Simulation summary

HfRhPtGa in I-4m2 was studied in r²SCAN, where its partial DOS of Hf 5d states at E_F per eV and Hf atom equals 0.13, its partial DOS of Rh 4d states at E_F per eV and Rh atom equals 0.13, its partial DOS of Pt 5d states at E_F per eV and Pt atom equals 0.076, its partial DOS of Ga 4s states at E_F per eV and Ga atom equals 0.002 and its partial DOS of Ga 4p states at E_F per eV and Ga atom equals 0.10.

Within r²SCAN, DyMgIn in P-62m is found to have a dysprosium 5d occupation number per atom of 2.1, an occupied Dy 5d band centre relative to E_F of -1.86 eV, an indium 5s occupation number per atom of 1.3, an occupied In 5s band centre relative to E_F of -6.03 eV, an indium 5p occupation number per atom of 3.1 and an occupied In 5p band centre relative to E_F of -2.01 eV.

SrMg₂P₂ in P3̄m1 was studied in r²SCAN, where its E_f equals -1.2 eV per atom.

Within PBEsol, CrNiF₆ in R3̄ ((0001)-plane biaxial strain: -2%) is found to have a magnetic moment per atom of 0.0 Bohr magnetons per atom.